hexagonal Sc$_{2}$AsSe [#194]
functional: PET-OMAD-S (machine-learned potential)
bulk modulus B: 84 GPa

tetragonal FeGaAl [#107]
functional: WC
bulk modulus B: 158 GPa

monoclinic Lu$_{2}$AlSn$_{3}$O$_{6}$ [#12]
functional: DFT-PBEsol
bulk modulus B: 124 GPa

Ta2VO6 [C2/m]
functional: r2SCAN+U
bulk modulus B: 122 GPa

Y2CuGaGe2 [Pmm2]
functional: DFT-r2SCAN
bulk modulus B: 92 GPa

triclinic Pr$_{2}$Mo$_{4}$O$_{15}$ [#2]
functional: DFT-r2SCAN
bulk modulus B: 54 GPa

monoclinic Sc$_{2}$Hf$_{4}$AsP [#12], 2/2 superlattice
functional: SevenNet-l3i5 (machine-learned potential)
bulk modulus B: 113 GPa

Na2PtC2 [P-3m1]
functional: DFT-r2SCAN
bulk modulus B: 56 GPa

orthorhombic YTaN$_{2}$ [#62]
functional: DFT-r2SCAN
bulk modulus B: 230 GPa

rhombohedral Sb$_{2}$Se$_{2}$S [#166]
functional: r2SCAN+rVV10
bulk modulus B: 36 GPa

tetragonal Mo$_{7}$Re$_{4}$RuAl$_{2}$ [#123]
functional: DFT-r2SCAN
bulk modulus B: 273 GPa

ScHf3S6 [C2/m]
functional: r2SCAN+rVV10
bulk modulus B: 80 GPa